First-principles data

Q: What does r2SCAN+rVV10 give for CaIn₂AlH₄ (calcium indium aluminum hydride) (I4̄2m, tetragonal)?
A: The net moment is 0.00 μB per atom.

Q: What does r2SCAN with HSE06 band edges give for antisite phosphorus on the zinc sublattice in chalcopyrite ZnSiP₂ (I4̄2d, tetragonal) (growth conditions most conducive to defect formation)?
A: The formation energy with Fermi level in mid gap is 1.98 eV.